Calculated properties

Co$_{7}$H [R-3m] was studied in DFT (PBEsol), where its density equals 9.21 g/cm³ and its states at Fermi level equals 0.99 per eV per atom.